Computed values

With r2SCAN, we obtain for PtMgBa3O6 [R-3c] (calculated at 300 K) a median MFP of heat-carrying phonons of 34 nm, a median heat-carrier speed of 2.6 km s⁻¹ and a median relaxation time τ of the heat carriers of 12 ps.